According to DFT-PBEsol, trigonal LiGaSbH (P3m1) has a unit cell volume (4 atoms) of 74.47 Å³ and a volume per atom of 18.62 Å³. According to DFT-r2SCAN, orthorhombic CoSbS (Pbca) has a volume of the unit cell of 403.0 Å³ and a number of formula units Z of 8.